crystal, symmetry, system, method, result
FeAlO(PO4), P21/c, "(001) surface, ending in O over half a plane of O and FeO2", r2SCAN+U, energy of occupied surface states above the valence band maximum 0.10 eV; offset of the empty surface band minimum below the bulk CBM 0.53 eV; mean tensile surface stress (τ11 + τ22)/2 0.5 N/m
SrZr4(PO4)6, R-3, "(10-14) surface, ending in O over ZrO", r2SCAN meta-GGA, energy of occupied surface states above the valence band maximum 0.90 eV; offset of the empty surface band minimum below the bulk CBM 0.74 eV; mean tensile surface stress (τ11 + τ22)/2 0.3 N/m
Ba3CoRu2O9, Cmcm, "(010) surface, ending in half a plane of Ba2Co2 over O", r2SCAN+U, energy of occupied surface states above the valence band maximum 0.24 eV; offset of the empty surface band minimum below the bulk CBM 0.22 eV; mean tensile surface stress (τ11 + τ22)/2 0.0 N/m
Bi3InO6, R-3, "(21-34)-oriented surface, top layer O, then O and Bi2O", r2SCAN meta-GGA, energy of occupied surface states above the valence band maximum 0.26 eV; mean tensile surface stress (τ11 + τ22)/2 0.9 N/m
AlLuO3 perovskite, -, "(100)-oriented surface, top layer 2 O, then Lu", r2SCAN meta-GGA, energy of occupied surface states above the valence band maximum 0.50 eV; offset of the empty surface band minimum below the bulk CBM 2.33 eV; mean tensile surface stress (τ11 + τ22)/2 1.5 N/m
Al2B2BaO7, R32, "(10-14)-oriented surface, top layer AlO, then O", r2SCAN meta-GGA, energy of occupied surface states above the valence band maximum 0.51 eV; offset of the empty surface band minimum below the bulk CBM 0.42 eV; mean tensile surface stress (τ11 + τ22)/2 0.1 N/m
CrMoO7V, P-1, "(010)-oriented surface, top layer O, then CrO2", r2SCAN+U, energy of occupied surface states above the valence band maximum 0.11 eV; offset of the empty surface band minimum below the bulk CBM 0.12 eV; mean tensile surface stress (τ11 + τ22)/2 0.8 N/m
Ba3CaRu2O9, P63/mmc, "(10-10) surface, ending in 2 Ba (out of Ba2Ru2) over 2 O, 2 O, 2 Ru (out of Ba2Ru2) and 4 O", r2SCAN meta-GGA, energy of occupied surface states above the valence band maximum 0.23 eV; mean tensile surface stress (τ11 + τ22)/2 0.8 N/m
CaFe2O4-type BaGd2O4, -, "(001)-oriented surface, top layer O, then O and Ba", r2SCAN meta-GGA, energy of occupied surface states above the valence band maximum 0.27 eV; offset of the empty surface band minimum below the bulk CBM 0.34 eV; mean tensile surface stress (τ11 + τ22)/2 -0.3 N/m
C2H6KN4O4P, Fdd2, "(110)-oriented surface, top layer H, then O, N, C (out of CH2), 2 H (out of CH2), H, ON, OH2, 2 N and O", r2SCAN+rVV10, energy of occupied surface states above the valence band maximum 0.33 eV; offset of the empty surface band minimum below the bulk CBM 0.20 eV; mean tensile surface stress (τ11 + τ22)/2 0.2 N/m
O5Ta2, Pmma, "(203)-oriented surface, top layer 2 O, then TaO2", r2SCAN meta-GGA, energy of occupied surface states above the valence band maximum 0.67 eV; offset of the empty surface band minimum below the bulk CBM 0.20 eV; mean tensile surface stress (τ11 + τ22)/2 3.9 N/m
BiClMnS2, Pnma, "(001)-oriented surface, top layer Mn, then S", r2SCAN meta-GGA, energy of occupied surface states above the valence band maximum 0.17 eV; mean tensile surface stress (τ11 + τ22)/2 -1.7 N/m